First-principles data

| crystal | symmetry | case | method | remark | κ_l,avg (300 K, phonon BTE, r2SCAN+U) [W/mK] | κ_lat along the lowest-conductivity axis (T = 300 K, BTE, r²SCAN+U) [W/mK] | κ_lat anisotropy ratio (max/min) at 300 K from BTE calculations using r2SCAN with a Hubbard U correction | κ_l,avg at T = 300 K and grain size d = 50 nm from r²SCAN+U [W/mK] |
|---|---|---|---|---|---|---|---|---|
| orthorhombic Fe2OF3 | Amm2 | temperature: 300, grain: 50 | Boltzmann equation in r2SCAN+U | without scattering by spins | 6.47 | 5.67 | 1.40 | 4.8 |